DFT results

MACE-MPA-0 (machine-learned potential) run on B2 VRu [Pm-3m], Rh substituting for V, 1 in 16 finished: substitution energy = 0.0 eV